First-principles data

[r2SCAN+rVV10] TiV2Cr [Immm]: volume per atom = 13 Å³/atom
[r2SCAN+rVV10] MnCoNiSe3 [No. 11]: shear modulus μ = 20.0 GPa, Young's modulus = 49.5 GPa, negative ratio of transverse to axial strain = 0.24, ρ = 5.96 g/cm^3, bulk modulus = 28.2 GPa, elastic anisotropy index Aᵁ = 2.6
[r2SCAN+U] monoclinic WCoSr2O6: bulk/shear modulus ratio = 2.29, longitudinal acoustic velocity = 5.88 km/s, v_t = 3.09 km/s, average elastic wave velocity v_m = 3.45 km/s, Debye temperature T_D = 443 K, amorphous limit of the lattice thermal conductivity = 1.2 W/(m K)
[r2SCAN] Cu2YAs2O4Se2 [No. 12]: average volume of yttrium atoms by Bader partitioning = 12.2 Å3, average volume of copper atoms by Bader partitioning = 13.2 Å3, average volume of arsenic atoms by Bader partitioning = 16.8 Å3, average volume of oxygen atoms by Bader partitioning = 14.0 Å3, average volume of selenium atoms by Bader partitioning = 26.6 Å3
[PBEsol] IrLaPoO6 [No. 149]: lowest ω_opt(Γ) (< 0 if imaginary) = 69.90 1/cm
[r2SCAN] In3RhMgY [No. 51] (remark: metallic, and in good metals electrons carry most of the heat): bulk/shear modulus ratio = 2.06, longitudinal acoustic velocity = 4.31 km/s, v_t = 2.34 km/s, average elastic wave velocity v_m = 2.61 km/s, Debye temperature T_D = 279 K, amorphous limit of the lattice thermal conductivity = 0.64 W/(m K)
[HSE06] Sr4Sb2O9 [No. 14]: calculated E_g = 3.8 eV
[r2SCAN] PtPd3La2As4 [No. 115]: unscreened free-carrier plasma energy ħω_p = 3.88 eV, smallest eigenvalue of the unscreened plasma frequency tensor = 2.76 eV, energy of the lowest plasmon mode = 13.41 eV, fraction of incident sunlight absorbed by an opaque specimen = 46 %, daylight transmittance of a 10 nm film = 31 %, spectral extent of optical hyperbolicity = 0.00 eV
[r2SCAN with HSE06 band edges] kyanite (Al2SiO5), missing oxygen atom (VO), atomic position 2i: 0.44, 0.72, 0.94 (remark: further charges may be stable): no-phonon line energy for electron trapping by the defect in charge state +1 = 4.40 eV, reorganisation energy λ for electron capture by a centre of charge +1 = 1.87 eV, avg. phonon energy (e⁻ capture at q = +1) = 75 meV, lower bound on the Huang–Rhys factor S for electron capture in charge state +1 = 24.8, emission maximum assuming radiative electron capture by a center of charge +1 = 2.53 eV
[r2SCAN+rVV10] tetragonal CdSnAs2(110)/chalcopyrite AgGaTe2(110) (remark: not checked against measurements): barrier height for holes going from CdSnAs2 to AgGaTe2 = -0.14 eV, barrier height for electrons going from AgGaTe2 to CdSnAs2 = -0.76 eV
[r2SCAN] ordered Cd0.8Zn0.2Se0.4Te0.6 [No. 160], (11-20)-oriented surface, film thickness 4.4 Å: surface IP = 5.8 eV
[HSE06] NbLi4O5 [No. 1]: calculated E_g^dir = 5.37 eV
[r2SCAN] Al7Ni2Sc3 [No. 166]: reflectance at 450 nm = 54 %, reflectance at 550 nm = 53 %, reflectance at 633 nm = 55 %, reflectance at 650 nm = 54 %
[r2SCAN] CuNa2CsO2 [No. 139]: volume per atom = 18 Å³/atom
[r2SCAN] In6PdMg5 [No. 71]: Pd 4d contribution to N(E_F) in states per eV per Pd atom = 0.28, In 5s contribution to N(E_F) in states per eV per In atom = 0.11, In 5p contribution to N(E_F) in states per eV per In atom = 0.41
[r2SCAN+rVV10] CdThBr6 [R-3]: average volume of cadmium atoms by Bader partitioning = 17.0 Å3, average volume of thorium atoms by Bader partitioning = 21.4 Å3, average volume of bromine atoms by Bader partitioning = 36.8 Å3